DFT results

glassy SiN:H (70 at.% Si, 19 at.% N and 11 at.% H, ρ = 2.304 g/cm³)
functional: r²SCAN+rVV10
remark: a learned potential made the glass
scalar pressure P: -1.1 GPa

glassy SiB₁.₄₀₆N₀.₇₁₉ (ρ = 2.459 g/cm³)
functional: r²SCAN+rVV10
remark: a learned potential made the glass; the alloy has partly unmixed
scalar pressure P: -0.1 GPa